DFT results

tetragonal Ag2SiTe4Zn [I-4, no. 82] | r²SCAN+rVV10 | distance to the next valence band: 0.10 eV
MnV2O5 [Cmcm] | r²SCAN+U | largest atomic moment: 4.10 μB | magnetisation: 0.00 T | lead of parallel spins over the best other order: -7 meV per magnetic atom
trigonal Cu2HfP2 [P-3m1, no. 164], -0.5% biaxial strain parallel to (0001) | PET-OMAD-S (machine-learned potential) | volume: 14.8 Å³/atom
monoclinic InO6SbSr2 [C2/m, no. 12] | r2SCAN | field gradient Vzz (Sr): -4.40 ×10²¹ V/m² | field gradient's asymmetry (Sr): 0.50 | quadrupole coupling size (Sr): 32.5 MHz | highest NQR line (Sr): 5.30 MHz | field gradient Vzz (In): 1.05 ×10²¹ V/m² | field gradient's asymmetry (In): 0.96
tetragonal LaSbSe [P4/nmm, no. 129] | r²SCAN+rVV10 | interband ε2 (0.5 eV): 0.84 | interband ε2 (1 eV): 11 | interband ε2 (1.25 eV): 11 | interband ε2 (1.5 eV): 5.2 | interband ε2 (2 eV): 3.7
hexagonal nickel dioxide [P6_3mc, no. 186] | r²SCAN+D3(BJ) | theoretical band gap: 1.33 eV
hexagonal U2Zr [P6/mmm, no. 191] | optB88-vdW | density of states within about 0.2 eV of the Fermi level: 2.173 states/eV per atom | mean Fermi velocity: 1.871 10⁵ m/s
monoclinic Hf4In5Ru2 [P2/m, no. 10] | r2SCAN | theoretical band gap: 0.00 eV